Simulation summary

At the HSE06 hybrid DFT level, Li2ZnSiS4 (C2) shows a median optical excitation energy of 7.913 eV.